Simulation summary

rhombohedral MgTiF<sub>6</sub> (magnesium hexafluorotitanate) (R-3), at 300 K by DFT-r2SCAN => frequency below which heat is carried in 100 nm grains (50%) 104 cm-1, frequency below which heat is carried in 100 nm grains (90%) 359 cm-1
Co4MnS8 (C2/m), at 300 K by DFT-r2SCAN => frequency below which heat is carried in 100 nm grains (50%) 95 cm-1, frequency below which heat is carried in 100 nm grains (90%) 180 cm-1
triclinic CuMnO<sub>3</sub> (P-1), at 600 K by r2SCAN+U => frequency below which heat is carried in 100 nm grains (50%) 104 cm-1, frequency below which heat is carried in 100 nm grains (90%) 289 cm-1
wurtzite-stannite CZGS, at 300 K by DFT-r2SCAN => frequency below which heat is carried in 100 nm grains (50%) 54 cm-1, frequency below which heat is carried in 100 nm grains (90%) 116 cm-1